Within r2SCAN, AuP (Imma) is found to have an electron density of states mass of 0.38 m_e, an effective density of conduction states at 300 K of 6e+18 per cm³, a distance to the next conduction band of 1.94 eV, a hole mass of 0.36 m_e, a hole density of states mass of 1.0 m_e and an effective density of valence states at 300 K of 2.5e+19 per cm³.

SrSn2F6 (C2/c) was studied in r2SCAN shifted to the HSE06 gap, where its onset of direct absorption at 1 per μm equals 4.70 eV, its calculated onset above band gap equals 0.07 eV, its onset of direct absorption at 10 per μm equals 4.98 eV, its direct absorption at 589 nm equals 0.00 per μm and its efficiency of an ideal solar cell 0.5 μm thick by direct absorption equals 0.0 %.

Zr4C3 (R-3m) was studied in r2SCAN, where its formation energy equals -0.89 eV/atom.

KCu6P2 (P4/mmm) was studied in r2SCAN, where its electrons per atom (filled shells, K 3p) equals 6.0, its band centre from the Fermi level (filled shells, K 3p) equals -14.47 eV, its electrons per atom (filled shells, Cu 3d) equals 9.8, its band centre from the Fermi level (filled shells, Cu 3d) equals -3.13 eV, its electrons per atom (filled shells, P 3p) equals 4.2 and its band centre from the Fermi level (filled shells, P 3p) equals -3.44 eV.